According to PBEsol+DMFT, Fe3CoSi4 (R3) (+3.6% biaxial strain in the (0001) plane, other dimensions held) has a linear specific heat coefficient γ of 48.256 mJ/(mol K²). According to r2SCAN, SrNi2Ge2 (I4/mmm) has a hull distance of 0.0 meV/atom, an atomization energy per atom of 4.29 eV/atom, an electronic DOS g(EF) of 0.59 per eV per atom, an unenhanced Sommerfeld coefficient γ of 6.95 mJ/(mol K²) and a mass per unit volume of 6.52 g/cc. At the r2SCAN level, Mg3Rh13 (Amm2) shows a hull distance of 74 meV/atom, an atomization energy per atom of 4.88 eV/atom, an electronic DOS g(EF) of 1.10 per eV per atom, an unenhanced Sommerfeld coefficient γ of 41.4 mJ/(mol K²) and a mass per unit volume of 10.33 g/cc. According to PBEsol+DMFT, Ti4AlN4 (I4/m) has a linear specific heat coefficient γ of 10.314 mJ/(mol K²). At the r2SCAN level, CoRu3 (P-6m2) shows a heat capacity Cp at 300 K of 96.8 J/(mol K), a specific heat (300 K) of 0.267 kJ/(kg K) and an electronic contribution to the heat capacity of 2.4 J/(mol K). At the r2SCAN level, YHf2Ga2 (P4/mbm) shows a hull distance of 169 meV/atom, an atomization energy per atom of 4.92 eV/atom, an electronic DOS g(EF) of 0.74 per eV per atom, an unenhanced Sommerfeld coefficient γ of 8.75 mJ/(mol K²), a mass per unit volume of 9.42 g/cc and a formation energy per atom including spin-orbit coupling of -0.417 eV/atom. According to a learned potential, quasi-harmonic to first order, at constant pressure, on a structure that the potential relaxed and DFT didn't, LuBO3 (C2/c) has a MLIP-predicted specific heat at constant pressure at 300 K of 78.5 J/(mol K). According to r2SCAN, MgPt2Zn6 (C2/m) has a hull distance of 32 meV/atom, an atomization energy per atom of 2.86 eV/atom, an electronic DOS g(EF) of 0.22 per eV per atom, an unenhanced Sommerfeld coefficient γ of 4.59 mJ/(mol K²), a mass per unit volume of 10.4 g/cc and a formation energy per atom including spin-orbit coupling of -0.409 eV/atom. At the r2SCAN level, HfTiBiP (P-3m1) shows a hull distance of 35 meV/atom, an atomization energy per atom of 5.05 eV/atom, an electronic DOS g(EF) of 0.29 per eV per atom, an unenhanced Sommerfeld coefficient γ of 2.72 mJ/(mol K²), a mass per unit volume of 9.66 g/cc and a formation energy per atom including spin-orbit coupling of -0.866 eV/atom. According to r2SCAN, FeRhIrPt (Pmmm) has a hull distance of 32 meV/atom, an atomization energy per atom of 5.90 eV/atom, an electronic DOS g(EF) of 0.69 per eV per atom, an unenhanced Sommerfeld coefficient γ of 6.48 mJ/(mol K²), a mass per unit volume of 16.26 g/cc and a formation energy per atom including spin-orbit coupling of -0.167 eV/atom. At the PBEsol+DMFT level, Nb2CSTe (Cm) shows a linear specific heat coefficient γ of 2.890 mJ/(mol K²). According to r²SCAN+U, Cr3(PO4)2 (P2_1/c) has a vibrational entropy at 50 K of 12 J/(mol K), a vibrational entropy at 100 K of 49 J/(mol K), a vibrational entropy at 200 K of 136 J/(mol K), a vibrational entropy at 298 K of 213 J/(mol K), a vibrational entropy at 600 K of 391 J/(mol K) and a vibrational entropy at 1000 K of 542 J/(mol K).